Simulation summary

W2MoS5Se (Cm) by PBE+D3(BJ) => unit cell volume (18 atoms) 319.4 Å³
Rh2AuBi2 (P4/mbm) by r²SCAN => conventional cell volume 198.1 Å³, number of formula units Z 2
BrIIn₂S₂ (#8) by LDA => cell volume (12 atoms) 344.0 Å³
AlGa3As4 (Cm) by MACE-MPA-0 (machine-learned potential) => conventional cell volume 378.7 Å³, number of atoms in the cell 16
barium zirconium phosphide (BaZr₂P₃) (#164) by r²SCAN => volume of the unit cell (6 atoms) 134.9 Å³, volume per atom 22.49 Å³
TlTcO4 (I41/a) by r²SCAN => cell volume V 429.8 Å³, number of atoms in the cell 24
AlGaK₄Li₂P₄ (#23) by HSE06 => cell volume V 555.0 Å³, number of formula units Z 2
lanthanum rhodium germanide (LaRhGe) (#109) by PET-OMat-S (machine-learned potential) => unit-cell volume (Z = 4) 275.1 Å³
GeIn₂Te₄ (#160) by r2SCAN+rVV10+SOC => volume of the conventional unit cell (hexagonal axes) 630.0 Å³, number of formula units Z 3
intermetallic BaPtSn₃ (#107) by LDA => unit-cell volume (Z = 2) 256.6 Å³
TaVPt6 (Pmm2) by PET-OMAD-S (machine-learned potential) => unit cell volume (8 atoms) 119.0 Å³, volume per atom 14.88 Å³
BaHfO₆SrZr (#216) by PBE => cell volume V 588.8 Å³, number of formula units Z 4